We ran r²SCAN+rVV10 shifted to the HSE06 gap on orthorhombic C10H6Br2 [Pnma] and found that its static refractive index n(0) is 2.05, its ε_inf is 4.19, its refractive index at a wavelength of 589 nm is 2.28, its long-wavelength birefringence is 0.547, its refractive-index anisotropy at 589 nm is 0.765 and its direct absorption onset at α = 1 μm⁻¹ is 2.27 eV. When K2PbF6 [P-3m1] is calculated with r²SCAN shifted to the HSE06 gap, the static refractive index n(0) is 1.51, the ε_inf is 2.28, the refractive index at a wavelength of 589 nm is 1.53, the long-wavelength birefringence is 0.032, the refractive-index anisotropy at 589 nm is 0.034 and the constringence is 51. When trigonal RbTlPbF6 [P312] is calculated with r²SCAN shifted to the HSE06 gap, the static refractive index n(0) is 1.56, the ε_inf is 2.43, the refractive index at a wavelength of 589 nm is 1.58, the long-wavelength birefringence is 0.067, the refractive-index anisotropy at 589 nm is 0.078 and the constringence is 30. We ran r²SCAN+U+rVV10 shifted to the HSE06 gap on orthorhombic Cs2MoBr5Cl [Fmm2] and found that its static refractive index n(0) is 2.03, its ε_inf is 4.14, its refractive index at a wavelength of 589 nm is 2.13, its long-wavelength birefringence is 0.146, its refractive-index anisotropy at 589 nm is 0.222 and its direct absorption onset at α = 1 μm⁻¹ is 1.67 eV.